Simulation summary

Ga2BN2P (Imm2, No. 44) (-1% uniaxial deformation along [001]) was studied in PET-MAD-S 1.6 (machine-learned potential), where its mean lattice thermal conductivity at 300 K equals 81.34 W/(m K) and its mean lattice thermal conductivity at 300 K with a single isotope of each element equals 87.98 W/(m K).

Within PET-OMat-S (machine-learned potential), dimagnesium silicate (P-3m1, No. 164) is found to have a mean lattice thermal conductivity at 300 K of 7.080 W/(m K), a lattice thermal conductivity across the c axis at 300 K of 4.738 W/(m K), a lattice thermal conductivity along the c axis at 300 K of 11.76 W/(m K) and a mean lattice thermal conductivity at 300 K with a single isotope of each element of 7.202 W/(m K). Experimentally, Mg2SiO4 (forsterite, Pnma) has a thermal conductivity of 3 W/(m K) (ceramic, approximate typical value), a thermal conductivity of 5.06 W/(m K) and a thermal conductivity of 3.3 W/(m K) (ceramic).

ordered In0.5Ga0.5Sb (P-4m2, No. 115) (superlattice period 3 + 3) was studied in DFT-r2SCAN, where its mean lattice thermal conductivity at 300 K equals 10.95 W/(m K), its lattice thermal conductivity across the c axis at 300 K equals 12.18 W/(m K), its lattice thermal conductivity along the c axis at 300 K equals 8.476 W/(m K) and its mean lattice thermal conductivity at 300 K with a single isotope of each element equals 11.05 W/(m K). Experimentally, In0.5Ga0.5Sb (alloy, F-43m) has a thermal conductivity of 0.053 W/(cm K) (polycrystal, 300 K).

InAgCa2Se4 (I-42m, No. 121) was studied in DFT-r2SCAN (remark: doubtful), where its mean lattice thermal conductivity at 300 K equals 0.805 W/(m K), its lattice thermal conductivity across the c axis at 300 K equals 0.897 W/(m K), its lattice thermal conductivity along the c axis at 300 K equals 0.621 W/(m K) and its mean lattice thermal conductivity at 300 K with a single isotope of each element equals 0.808 W/(m K).